DFT results

CaCoAlSi2 (I-4m2); HSE06 hybrid DFT; unit cell volume: 160.6 Å³; number of atoms in the cell: 10
tetragonal HgZr2Mg2 (I4/mmm); PET-OMat-S (machine-learned potential); unit cell volume (Z = 2): 221.2 Å³
monoclinic AuCu (C2/m); r2SCAN meta-GGA; unit cell volume: 350.2 Å³; number of atoms in the cell: 24
monoclinic indium monoselenide (C2/c); r²SCAN+rVV10; unit cell volume: 1884 Å³; number of atoms in the cell: 64
Mn13Fe2 (P-1); r2SCAN meta-GGA; unit cell volume (15 atoms): 211.6 Å³
orthorhombic CuRu3 (Pmmm); PET-OMAD-S (machine-learned potential); unit cell volume (Z = 1): 51.70 Å³
monoclinic AlIn3As2SbP (Cm); GGA-PBEsol; unit cell volume: 439.9 Å³; number of atoms in the cell: 16
Ba2H3Cl (P-3m1); r²SCAN+rVV10; unit cell volume: 121.0 Å³; number of formula units Z: 1
trigonal VTiHfN3 (P3m1); AM05; unit cell volume (Z = 1): 58.69 Å³
trigonal ZnCdSSe (P3m1); GGA-PBEsol; unit cell volume: 94.35 Å³; number of formula units Z: 1
monoclinic gallium sesquisulfide (Cc); r²SCAN+D3(BJ)-ATM; unit cell volume (20 atoms): 430.6 Å³
trigonal AgSbGa2S5 (P3m1); PET-OMat-S+D3(BJ) (machine-learned potential); unit cell volume: 196.3 Å³; number of formula units Z: 1
Pt6Ni5P (Immm); SevenNet-l3i5 (machine-learned potential); unit cell volume (Z = 2): 325.5 Å³
monoclinic VTiO4 (P2_1/c); DFT-LDA; unit cell volume: 117.1 Å³; number of atoms in the cell: 12; volume per atom: 9.759 Å³
HfV2C3 (P-3m1); AM05; unit cell volume (6 atoms): 59.01 Å³
orthorhombic ordered AgCl0.5Br0.5 (Fmm2); HSE06 hybrid DFT; unit cell volume (32 atoms): 1051 Å³